r2SCAN+rVV10 gives KLiPtBr6 (P312) a Pt–Br nearest-neighbor distance of 2.48 angstrom, a Li–Br nearest-neighbor distance of 2.66 angstrom and a K–Br nearest-neighbor distance of 3.22 angstrom. r²SCAN gives YNi3Si3 (#139) a Ni–Si nearest-neighbor distance of 2.28 angstrom and an Y–Si nearest-neighbor distance of 3.00 angstrom. r2SCAN+U gives K3LiV2Cl9 (#12) a V–Cl nearest-neighbor distance of 2.38 angstrom, a Li–Cl nearest-neighbor distance of 2.52 angstrom and a K–Cl nearest-neighbor distance of 3.40 angstrom. r²SCAN gives yttrium polyphosphate (YP3O9) (#20) a P–O nearest-neighbor distance of 1.48 angstrom and an Y–O nearest-neighbor distance of 2.28 angstrom. r2SCAN+U predicts that Co3Mn5O16 (#8) has a Co–O nearest-neighbor distance of 1.84 angstrom and a Mn–O nearest-neighbor distance of 1.86 angstrom. r²SCAN gives MnPd5Ge (#123) a Pd–Ge nearest-neighbor distance of 2.49 angstrom, a Mn–Pd nearest-neighbor distance of 2.78 angstrom and a shortest Pd–Pd distance of 2.78 angstrom. r2SCAN+rVV10 predicts that C7H7NO5S (#2) has a C–H nearest-neighbor distance of 1.08 angstrom, an O–N nearest-neighbor distance of 1.22 angstrom, a shortest C–C distance of 1.38 angstrom, a C–O nearest-neighbor distance of 1.40 angstrom and an O–S nearest-neighbor distance of 1.43 angstrom. r2SCAN+rVV10 predicts that CsAgZnS2 (Cmme) has an Ag–S nearest-neighbor distance of 2.37 angstrom, a Zn–S nearest-neighbor distance of 2.37 angstrom and a Cs–S nearest-neighbor distance of 3.55 angstrom. r2SCAN+U predicts that CuMn2Ti3(PO4)6 (P1) has a P–O nearest-neighbor distance of 1.48 angstrom, a Ti–O nearest-neighbor distance of 1.85 angstrom, a Cu–O nearest-neighbor distance of 1.90 angstrom and a Mn–O nearest-neighbor distance of 2.11 angstrom. r2SCAN+rVV10 predicts that La(OH)Br2 (P21/m) has an O–H nearest-neighbor distance of 0.97 angstrom, a La–O nearest-neighbor distance of 2.33 angstrom, a H–Br nearest-neighbor distance of 2.34 angstrom and an O–Br nearest-neighbor distance of 3.14 angstrom. r2SCAN+rVV10 gives RbK2MgCl5 (#71) a Mg–Cl nearest-neighbor distance of 2.42 angstrom, a K–Cl nearest-neighbor distance of 3.04 angstrom and a Rb–Cl nearest-neighbor distance of 3.55 angstrom. r²SCAN gives NiPdPt2 (#123) a Ni–Pt nearest-neighbor distance of 2.60 angstrom and a shortest Pd–Pd distance of 2.74 angstrom. r2SCAN+rVV10 predicts that Li3Tl2Br5 (C2/m) has a Li–Br nearest-neighbor distance of 2.48 angstrom and a Tl–Br nearest-neighbor distance of 3.30 angstrom. r²SCAN gives Ti5Rh4Pd (#47) a Ti–Rh nearest-neighbor distance of 2.61 angstrom and a Ti–Pd nearest-neighbor distance of 2.75 angstrom. r²SCAN predicts that Y3Pt7Au2 (#166) has a shortest Pt–Pt distance of 2.65 angstrom, a Pt–Au nearest-neighbor distance of 2.78 angstrom, an Y–Pt nearest-neighbor distance of 3.05 angstrom and an Y–Au nearest-neighbor distance of 3.13 angstrom. r2SCAN+rVV10 predicts that PbMgSn2Br8 (#10) has a Mg–Br nearest-neighbor distance of 2.68 angstrom, a Sn–Br nearest-neighbor distance of 2.95 angstrom and a Pb–Br nearest-neighbor distance of 3.00 angstrom. r²SCAN predicts that MgRh3 (I4/mmm) has a Mg–Rh nearest-neighbor distance of 2.71 angstrom and a shortest Rh–Rh distance of 2.71 angstrom. r2SCAN+rVV10 predicts that C10H24Cl4CuN4S2 (P-1) has a N–H nearest-neighbor distance of 1.01 angstrom, a H–C nearest-neighbor distance of 1.09 angstrom, a N–C nearest-neighbor distance of 1.32 angstrom, a C–S nearest-neighbor distance of 1.73 angstrom, a Cu–Cl nearest-neighbor distance of 2.26 angstrom and a H–Cl nearest-neighbor distance of 2.28 angstrom. r²SCAN predicts that KEuO2 (#194) has a Eu–O nearest-neighbor distance of 2.36 angstrom and a K–O nearest-neighbor distance of 2.82 angstrom. r²SCAN predicts that Mg2Ga4Al (I4/mmm) has a shortest Ga–Ga distance of 2.58 angstrom, a Ga–Al nearest-neighbor distance of 2.69 angstrom and a Mg–Ga nearest-neighbor distance of 2.87 angstrom. r2SCAN+rVV10 predicts that Cs2ZnSnCl6 (#225) has a Zn–Cl nearest-neighbor distance of 2.46 angstrom, a Sn–Cl nearest-neighbor distance of 2.77 angstrom and a Cs–Cl nearest-neighbor distance of 3.70 angstrom. r²SCAN predicts that Cs4V2O3(SO4)4 (#2) has a S–O nearest-neighbor distance of 1.44 angstrom, a V–O nearest-neighbor distance of 1.58 angstrom and a Cs–O nearest-neighbor distance of 3.06 angstrom. r2SCAN+rVV10 gives Tl5AsTe (P21/m) a Tl–As nearest-neighbor distance of 2.92 angstrom and a Tl–Te nearest-neighbor distance of 3.16 angstrom. r²SCAN gives Cu3AuF8 (#2) a Cu–F nearest-neighbor distance of 1.87 angstrom and an Au–F nearest-neighbor distance of 2.06 angstrom.